First-principles data

According to r²SCAN, the point defect P_N in NScZr (space group P3m1, no. 156) (1/9 substitution) has a ΔE_sub of 1.7 eV. According to r²SCAN, C3Hf2Nb (space group Immm, no. 71) has a theoretical band gap of 0.0 eV. According to r²SCAN+rVV10, MnSe4U (space group P2/m, no. 10) has a maximum ρλ over the transport axes of 183 ×10⁻¹⁶ Ω m² and a transport spin polarisation of 100 %. At the optPBE-vdW level, a (100) film of MoFePtNi (about 7 Å thick) shows a mean density of states in a window of roughly ±0.2 eV centred on EF of 1.058 states/eV per atom, a spin polarization near the Fermi level of -16.80 % and a maximum local spin moment of 2.573 μ_B.